Calculated properties

We ran r²SCAN on pyrochlore Rh2Y2O7 and found that its principal EFG component Vzz at the Y site is -12.3 ×10²¹ V/m², its asymmetry parameter of the electric field gradient at Y is 0.00, its principal EFG component Vzz at the Rh site is -7.55 ×10²¹ V/m² and its asymmetry parameter of the electric field gradient at Rh is 0.00. When Mn3MoTaSi [#186] is calculated with r²SCAN, the V/N is 13.1 Å3/atom. When Bi vacancy in Bi2Se2S [Pnma] (site 4c at 0.01 0.25 0.17) is calculated with HSE, the charge-state transition level (3+/1+) referenced to the VBM is 0.51 eV and the charge-state transition level (3+/1+) under the CBM is 1.03 eV. We ran r²SCAN on EuPt4In [F-43m] and found that its bulk modulus is 160 GPa.